Calculated properties

compound, space group, method, remark, total magnetic moment per formula unit [μB]
Pt7Ni, "Fm-3m, No. 225", LDA, other calculations of this phase find no net moment, 1.51
NaBaAlH6, "F-43m, No. 216", r²SCAN, -, 0.00
Ba2V2Se5, "P-1, No. 2", r²SCAN, the magnetic order is undecided, 4.00
La2MgRuO6, "R-3, No. 148", r²SCAN, -, 2.0
Ag18BiIn8Al9O36, "P-3m1, No. 164", r2SCANh, -, 0.00
CsSbF6, R-3, PBE0, -, 0.00
Ti3CoPd2, "P4/mmm, No. 123", r²SCAN, -, 1.97
Fe3NbN4, "Pm-3m, No. 221", r²SCAN, -, 0.00
Ag2CdSiTe3Se, "P1, No. 1", r²SCAN, -, 0.00
PrCo2As2, I4/mmm, r²SCAN, 4f moments left out; the magnetic order is undecided, 1.9
Hf5Mn4Ru, "P4/mmm, No. 123", HISS, doubtful: it relaxed to a cell whose proportions differ from the given one's by over 8%; another spin order may be lower, 8.28
Rh2Ga5, "C2/c, No. 15", r²SCAN, -, 0.00
Nowotny–Juza LiZnP, -, HSE, -, 0.00
PdZr2SnTe2, P-4m2, r²SCAN, -, 0.00
Rb2CoH5, "Fmm2, No. 42", r²SCAN, -, 0.00
Rb2GeBr6, "Fm-3m, No. 225", r²SCAN, -, 0.00
SrZnSnSe4, "Ama2, No. 40", r2SCAN+rVV10, -, 0.00
CoPt9Al2, P4/mmm, r²SCAN, -, 3.42
NaAlGe3O8, "R-3m, No. 166", HSE, -, 0.00
Ni5O8, R-3m, r2SCAN+U, -, 4.00
Ta2ON2, "Pmn2_1, No. 31", r²SCAN, -, 0.00
BaAg4Cd, "P-6m2, No. 187", r²SCAN, -, 0.00
Li2TiCrSe4, P2/m, LAK, -, 4.0
Na2MnTa3O8, "R3m, No. 160", GGA-PBEsol, another spin order may be lower, 2.27
ScPd3B, "Pm-3m, No. 221", r2SCAN+rVV10, -, 0.00
CoNiSi2, "Pmm2, No. 25", r²SCAN, -, 0.48
CoIr3C, P4/mmm, GGA-PBE, another spin order may be lower, 2.15
Sc3Mg, "P6_3/mmc, No. 194", r²SCAN, the magnetic order is undecided, 1.77
antifluorite Ag2Te, -, r²SCAN, -, 0.00
NiFe2WN4, "I-42m, No. 121", r²SCAN, -, 0.00
Ba16Sn7SiS32, P1, r2SCAN+rVV10, -, 0.00
Pr12Ni6In, "Im-3, No. 204", r²SCAN, 4f moments left out, 0.00